We ran PET-OMat-S+D3(BJ) (machine-learned potential) on C_N (next to 4 Al) in Al2MoWN4 [P3m1, #156] (1 out of 16) and found that its energy of substitution is 4.32 eV.
When AgAlGeS4 [I-4] (+1% uniaxial strain along [001]) is calculated with DFT-PBEsol, the mean ε_trans is -0.467 %.
When B3 AlP (based on the r2SCAN crystal structure) is calculated with G0W0 and the Wannier-Mott model, for the lowest exciton, which may be dark or indirect (remark: estimated for the indirect exciton, with the direct one at 4.43 eV, and with the binding by the Wannier–Mott model), the calculated optical energy gap is 2.62 eV. When it is measured, the band gap is 2.41 eV (adamantine, 300 K).
When hexagonal GdCl3 is calculated with r2SCAN+U, at the ground state's structure, the estimated depth of the Ce³⁺ 5d level below the conduction band edge is 0.21 eV.
When AgNb2PS10 [C2/c] is calculated with hybrid DFT (HSE06), the calculated bandgap is 2.24 eV.
We ran DFT (r2SCAN) on Au3CuCa2 [Fmmm, #69] and found that its ⟨V_Bader⟩(Ca) is 13.7 Å3, its ⟨V_Bader⟩(Cu) is 18.2 Å3 and its ⟨V_Bader⟩(Au) is 28.4 Å3.
When K2MgNp3O12 [C2/m] is calculated with r2SCAN shifted to the HSE06 gap, the long-wavelength limit of the optical refractive index n_∞ is 1.95, the electronic dielectric constant is 3.80, the refractive index at 589 nm is 2.02, the double refraction at long wavelengths is 0.082, the birefringence at a wavelength of 589 nm is 0.124 and the ν_d is 17.
We ran hybrid DFT (HSE06) on Cr2Tl3RbCl9 [P-3m1, #164] and found that its maximum absolute local magnetic moment on Cr (atomic-sphere integration) is 3.09 μB.
We ran DFT-PBEsol on Ni5CoFe4Mn2 [Pmm2, #25] (ε = +1% along [010], all other strain components zero) and found that its magnetic moment is 1.23 Bohr magnetons per atom.
We ran DFT (r2SCAN) on neutral Vac_H (1-fold site) in MnRb3H5 [I4/mcm, #140] (36-atom supercell) (remark: not the ground state; doubtful: the run may have ended in a false, metastable or unconverged electronic or spin state) and found that its calculated width of the largest electronic gap close to E_F is 1.562 eV and its calculated highest occupied to lowest unoccupied eigenvalue gap is 0.894 eV.
When HgZnAu2Cs2Te4 [C222, #21] is calculated with WC, the average electron effective mass is 0.29 m₀.
When Cu2NiAsO6 [C2/c] is calculated with r2SCAN+U, the volume is 9.9 Å³/atom.
When Ti2Mg2SrO7 [Imm2, #44] ([100] axis strained uniaxially by -3%) is calculated with RS-DDH, the calculated bandgap is 4.45 eV.
When Ir2Sb2TeS [P21, #4] is calculated with r2SCAN+rVV10, the rigidity modulus is 75 GPa and the Young's modulus of elasticity is 191 GPa.
When SbAlNP [P2221] is calculated with hybrid DFT (HSE06), the electronic DOS in a window of about ±0.2 eV centered on the Fermi energy is 0.090 states/eV per atom.
When HoPr2Cs3Se6 [C2/m, #12] is calculated with r2SCAN+rVV10, the hole effective mass along the a axis is 0.60 m₀, the m_h* (∥ b) is 0.60 m₀ and the hole effective mass perpendicular to the ab plane is 3.7 m₀.
We ran DFT (r2SCAN) on Zn3AuNi2 [P4/mmm, #123] (remark: metallic, and in good metals electrons carry most of the heat) and found that its Pugh ratio (K/G) is 3.76, its longitudinal sound velocity is 4.36 km s⁻¹, its transverse acoustic velocity is 1.93 km s⁻¹, its Debye-averaged speed of sound is 2.18 km s⁻¹, its Θ_D is 276 K and its minimal lattice thermal conductivity (k_min) is 0.83 W/(m·K).
When La3GaO6 [Cmc21] is calculated with strained cells' stresses (r2SCAN), the longitudinal elastic modulus (AMSET input) is 187 GPa.
When p-type conduction in Pd2Ni2Ti2HfAs4 [Pm, #6] is calculated with HSE06+SOC, the Seebeck coefficient α for a doping density of 1e+18/cm³ at 900 K is -2 μV K⁻¹, the Seebeck coefficient α for a doping density of 1e+19/cm³ at 900 K is -1 μV K⁻¹, the Seebeck coefficient α for a doping density of 1e+20/cm³ at 900 K is 8 μV K⁻¹ and the Seebeck coefficient α for a doping density of 1e+21/cm³ at 900 K is 52 μV K⁻¹.
We ran r2SCAN+SOC on Sn2Pd5Mn3 [R-3m, #166] and found that its anisotropy constant K is -0.062 MJ/m³, its magnetocrystalline anisotropy (MCA) is -0.021 meV per magnetic atom and its spin magnetization is 0.63 T.
We ran DFT (r2SCAN) on Zr2HfC2 [C2/m, #12] and found that its α²F-weighted log-average phonon energy from r2SCAN is 31.4 meV and its λ⟨ω²⟩ (r2SCAN) is 535 meV².
When ZnMgLa2Se5 [Cmc21, #36] is calculated with DFT (r2SCAN) (remark: signs depend on the cell's orientation), the piezoelectric strain constant d15 is 0.7 pC/N, the piezoelectric strain constant d24 is 4.4 pC/N, the piezoelectric strain constant d31 is -0.4 pC/N, the piezoelectric strain constant d32 is 3.9 pC/N and the piezoelectric strain constant d33 is -0.6 pC/N.
When NpKF4 [Cmmm, #65] is calculated with r2SCAN+U, the calculated bandgap is 2.73 eV.
When ZnCu2La2BaSb4 [I-42d, #122] is calculated with r2SCAN+rVV10, the formation energy is -0.85 eV atom⁻¹.
We ran r2SCAN+rVV10 shifted to the HSE06 gap on C8HCsN4O2 [P-1, #2] and found that its calculated offset of the absorption onset above the band gap is 0.04 eV, its lowest photon energy with direct absorption coefficient α_dir ≥ 10 μm⁻¹ is 2.46 eV, its direct absorption coefficient at 589 nm is 0.00 per μm and its ideal solar cell efficiency η (thickness L = 0.5 μm, direct absorption) is 11.1 %.
When BiY2K3O6 [C2/m, #12] is calculated with DFT (r2SCAN), the principal component of the electric field gradient at the yttrium site is 7.25 ×10²¹ V/m², the Y-site field-gradient asymmetry parameter is 0.00, the principal component of the electric field gradient at the bismuth site is 3.88 ×10²¹ V/m², the Bi-site field-gradient asymmetry parameter is 0.03, the Bi quadrupolar coupling constant C_Q (absolute value) is 39.6 MHz and the highest pure quadrupole resonance frequency of bismuth is 6.59 MHz.
When Mo2TiC3 [I4/mmm] is calculated with DFT-PBEsol, the formation energy is -0.32 eV atom⁻¹.
We ran DFT (r2SCAN) on AuPtRhTi [I-4m2, #119] and found that its ρλ product along the least favorable axis is 16.6 ×10⁻¹⁶ Ω m².
We ran r2SCAN+rVV10 on Fm-3m MgSe(100) on Immm Li2PdO2(001) and found that its work of separation is 0.940 J/m², its shortest distance across the interface is 2.20 Å and its dipole-induced potential shift at the interface is 1.87 eV.
When MgInBr3 [R-3] is calculated with r2SCAN+rVV10, the formation energy is -1.26 eV atom⁻¹.
When CsInH2P2O8 [P21/c, #14] is calculated with r2SCAN shifted to the HSE06 gap, the lowest photon energy with direct absorption coefficient α_dir ≥ 1 μm⁻¹ is 6.95 eV, the calculated offset of the absorption onset above the band gap is 0.79 eV, the lowest photon energy with direct absorption coefficient α_dir ≥ 10 μm⁻¹ is 7.60 eV, the direct absorption coefficient at 589 nm is 0.00 per μm and the ideal solar cell efficiency η (thickness L = 0.5 μm, direct absorption) is 0.0 %.
When BiCa2At [R-3m, #166] is calculated with r2SCAN+rVV10 shifted to the HSE06 gap, the calculated offset of the absorption onset above the band gap is 0.20 eV, the lowest photon energy with direct absorption coefficient α_dir ≥ 10 μm⁻¹ is 2.15 eV, the direct absorption coefficient at 589 nm is 8.7 per μm and the ideal solar cell efficiency η (thickness L = 0.5 μm, direct absorption) is 26.6 %.